DFT results

Within DFT (r2SCAN), CsNiHfS3 in P-1 is found to have an energy above hull of 0.0 meV/atom, a cohesive energy of 4.88 eV/atom, a density of 5.29 g/cm³ and a formation energy with spin-orbit coupling of -1.453 eV/atom.
Within DFT (r2SCAN), the (011) surface of RbTl3O5 in Pnma (remark: may be polar) is found to have a surface energy of 0.74 J/m2.
Al2Zn2Ca in #129 was studied in DFT (PBEsol), where its lowest optical phonon at the zone centre (negative if imaginary) equals 70.62 cm⁻¹, its resistivity from phonons at 300 K (in the basal plane) equals 10.84 μΩ cm, its resistivity from phonons at 300 K (along c) equals 12.13 μΩ cm, its electron-phonon coupling constant λ equals 0.366 and its electrons' mean free path at 300 K equals 10.76 nm.
Ti2Zn2SrO7 in #44 was studied in DFT (r2SCAN), where its mean Bader charge (Sr) equals 1.64 e, its mean Bader charge (Zn) equals 1.33 e, its mean Bader charge (Ti) equals 2.28 e and its mean Bader charge (O) equals -1.27 e.
Within hybrid DFT (HSE06), the H interstitial in 2H-WSe2 is found to have a net spin moment (charge +1) of 0 μB and a net spin moment (charge 0) of 1 μB.
A self-trapped electron in chalcopyrite InGaP2 in I-42d was studied in DFT (r2SCAN) (remark: no self-trapped carrier was found), where its trapping energy equals 0.00 eV.
Within DFT (r2SCAN), the 189Os nuclear gamma resonance (NGR) spectrum of OsRb3O5 in #63 is found to have an isomer shift against a source of ¹⁸⁹Ir (Os) of -2.25 mm/s.
ZnCa2NSb in #11 (+0.5% biaxial strain in the (100) plane) was studied in hybrid DFT (HSE06), where its computed smallest direct gap equals 1.477 eV, its energy relative to the unstrained cell equals 0.662 meV/atom and its mean in-plane stress, positive in tension equals 0.534 GPa.